Calculated properties

Compound  Space group  Theory  Result
Ni₅Zn₂Sb  I4/mmm  r2SCAN  elastic tensor component C11 255 GPa; elastic tensor component C12 127 GPa; elastic tensor component C13 154 GPa; elastic tensor component C33 220 GPa; elastic tensor component C44 94.5 GPa; elastic tensor component C66 89.7 GPa
Ca₂Rh₅AlSi₂  P4/mbm  r2SCAN  elastic tensor component C11 226 GPa; elastic tensor component C12 113 GPa; elastic tensor component C13 112 GPa; elastic tensor component C33 201 GPa; elastic tensor component C44 70.6 GPa; elastic tensor component C66 79.1 GPa
SrCl₂·2H₂O  C2/c  r2SCAN+rVV10  elastic tensor component C44 28.2 GPa; elastic tensor component C55 13.0 GPa; elastic tensor component C66 5.9 GPa; elastic tensor component C15 3.8 GPa; elastic tensor component C25 0.6 GPa; elastic tensor component C35 -1.8 GPa
Th3P4-type zirconium(IV) nitride  -  r2SCAN  elastic tensor component C11 362 GPa; elastic tensor component C12 110 GPa; elastic tensor component C44 99.9 GPa
Mg₃Ni  P4₂/mnm  r2SCAN  elastic tensor component C11 82.8 GPa; elastic tensor component C12 42.4 GPa; elastic tensor component C13 47.5 GPa; elastic tensor component C33 62.1 GPa; elastic tensor component C44 35.5 GPa; elastic tensor component C66 27.0 GPa
Zr₂Ni₄AlSi₃  P4̄m2  r2SCAN  elastic tensor component C11 286 GPa; elastic tensor component C12 92.0 GPa; elastic tensor component C13 156 GPa; elastic tensor component C33 229 GPa; elastic tensor component C44 97.3 GPa; elastic tensor component C66 77.9 GPa
LiSn(NH₂)₃  P2₁/c  r2SCAN+rVV10  elastic tensor component C44 8.5 GPa; elastic tensor component C55 11.2 GPa; elastic tensor component C66 8.5 GPa; elastic tensor component C15 -3.0 GPa; elastic tensor component C25 -4.8 GPa; elastic tensor component C35 -0.2 GPa
SrOsO3  Pnma  r2SCAN  elastic tensor component C11 281 GPa; elastic tensor component C12 114 GPa; elastic tensor component C13 184 GPa; elastic tensor component C22 347 GPa; elastic tensor component C23 146 GPa; elastic tensor component C33 284 GPa
Mn₄Zn₅  I4/mmm  r2SCAN  elastic tensor component C11 185 GPa; elastic tensor component C12 21.4 GPa; elastic tensor component C13 61.2 GPa; elastic tensor component C33 139 GPa; elastic tensor component C44 71.0 GPa; elastic tensor component C66 38.9 GPa
AgIrS2  P21/m  r2SCAN  elastic tensor component C11 165 GPa; elastic tensor component C12 63.9 GPa; elastic tensor component C13 73.8 GPa; elastic tensor component C22 164 GPa; elastic tensor component C23 73.2 GPa; elastic tensor component C33 247 GPa
ReGe₂  C2/m  r2SCAN  elastic tensor component C11 400 GPa; elastic tensor component C12 106 GPa; elastic tensor component C13 93.6 GPa; elastic tensor component C22 220 GPa; elastic tensor component C23 127 GPa; elastic tensor component C33 301 GPa
Na2Ge2S5  Cmcm  r2SCAN  elastic tensor component C11 34.6 GPa; elastic tensor component C12 18.7 GPa; elastic tensor component C13 10.7 GPa; elastic tensor component C22 29.4 GPa; elastic tensor component C23 9.0 GPa; elastic tensor component C33 41.5 GPa
Ca₂Ru₃B₅  C2  r2SCAN  elastic tensor component C11 221 GPa; elastic tensor component C12 65.4 GPa; elastic tensor component C13 92.4 GPa; elastic tensor component C22 339 GPa; elastic tensor component C23 109 GPa; elastic tensor component C33 319 GPa
CaAuIn  P6̄2m  r2SCAN  elastic tensor component C11 99.4 GPa; elastic tensor component C12 43.7 GPa; elastic tensor component C13 56.5 GPa; elastic tensor component C33 65.7 GPa; elastic tensor component C44 34.5 GPa
In₃CrO₆  R3̄  r2SCAN+U  elastic tensor component C15 13.4 GPa
manganese(III) arsenate  P2₁/c  r2SCAN+U  elastic tensor component C46 5.1 GPa
P₂N₇H₁₂Br  P1̄  r2SCAN+rVV10  elastic tensor component C44 7.2 GPa; elastic tensor component C55 12.4 GPa; elastic tensor component C66 9.2 GPa; elastic tensor component C14 0.7 GPa; elastic tensor component C15 2.7 GPa; elastic tensor component C16 1.8 GPa
Sr₆PdAu₂  Pnnm  r2SCAN  elastic tensor component C11 32.5 GPa; elastic tensor component C12 13.5 GPa; elastic tensor component C13 15.1 GPa; elastic tensor component C22 37.3 GPa; elastic tensor component C23 15.4 GPa; elastic tensor component C33 37.7 GPa
GeNb₂O₆  Cc  r2SCAN  elastic tensor component C11 195 GPa; elastic tensor component C12 79.0 GPa; elastic tensor component C13 57.3 GPa; elastic tensor component C22 199 GPa; elastic tensor component C23 82.9 GPa; elastic tensor component C33 188 GPa
Sr₃LaCr₂O₈  Amm2  r2SCAN+U  elastic tensor component C44 79.4 GPa; elastic tensor component C55 79.3 GPa; elastic tensor component C66 97.4 GPa
Gd(SO₄)Cl  P2₁/c  r2SCAN  elastic tensor component C11 119 GPa; elastic tensor component C12 49.3 GPa; elastic tensor component C13 19.3 GPa; elastic tensor component C22 164 GPa; elastic tensor component C23 48.1 GPa; elastic tensor component C33 119 GPa
Ni₅GeSi  P4/mmm  r2SCAN  elastic tensor component C11 304 GPa; elastic tensor component C12 138 GPa; elastic tensor component C13 164 GPa; elastic tensor component C33 287 GPa; elastic tensor component C44 123 GPa; elastic tensor component C66 98.8 GPa
Nd₂ScSi₂  P4/mbm  r2SCAN  elastic tensor component C11 141 GPa; elastic tensor component C12 39.9 GPa; elastic tensor component C13 53.8 GPa; elastic tensor component C33 133 GPa; elastic tensor component C44 75.3 GPa; elastic tensor component C66 50.8 GPa
BaAu₂SnSe₃S  P1  r2SCAN+rVV10  elastic tensor component C11 45.9 GPa; elastic tensor component C12 23.5 GPa; elastic tensor component C13 26.5 GPa; elastic tensor component C22 47.0 GPa; elastic tensor component C23 28.4 GPa; elastic tensor component C33 53.7 GPa
RuOF₂  Immm  r2SCAN+rVV10  elastic tensor component C11 234 GPa; elastic tensor component C12 17.8 GPa; elastic tensor component C13 25.5 GPa; elastic tensor component C22 720 GPa; elastic tensor component C23 4.4 GPa; elastic tensor component C33 55.5 GPa
V₄ZnGeN₂  P6̄m2  r2SCAN  elastic tensor component C11 256 GPa; elastic tensor component C12 54.5 GPa; elastic tensor component C13 84.7 GPa; elastic tensor component C33 262 GPa; elastic tensor component C44 104 GPa
manganese silicon nitride  Pna2₁  r2SCAN and HSE06  elastic tensor component C44 97.0 GPa; elastic tensor component C55 79.1 GPa; elastic tensor component C66 104 GPa
C10H22Cl6Ga2Se2  P-1  r2SCAN+rVV10  elastic tensor component C11 14.5 GPa; elastic tensor component C12 8.8 GPa; elastic tensor component C13 7.4 GPa; elastic tensor component C22 20.0 GPa; elastic tensor component C23 6.4 GPa; elastic tensor component C33 24.1 GPa
Rh₅Sn₃  Cmmm  r2SCAN  elastic tensor component C44 103 GPa; elastic tensor component C55 84.3 GPa; elastic tensor component C66 83.2 GPa
C₁₄H₁₅N₃O  P2₁  r2SCAN+rVV10  elastic tensor component C46 -2.3 GPa
3R-calcium digermanide  -  r2SCAN  elastic tensor component C11 120 GPa; elastic tensor component C12 26.5 GPa; elastic tensor component C13 24.3 GPa; elastic tensor component C33 125 GPa; elastic tensor component C44 43.0 GPa; elastic tensor component C14 5.0 GPa
Ca2RhRuO6  P21/c  r2SCAN  elastic tensor component C44 87.6 GPa; elastic tensor component C55 64.0 GPa; elastic tensor component C66 113 GPa; elastic tensor component C15 -2.0 GPa; elastic tensor component C25 -6.2 GPa; elastic tensor component C35 15.0 GPa